DFT (PBEsol) gives Fe3Ge (iron germanide) [#225] a net magnetic moment of 5.09 μB per formula unit.
DFT (r2SCAN) predicts that intermetallic FeRh2Pb [#139] (remark: another spin order may be lower) has a net magnetic moment of 4.14 μB per formula unit.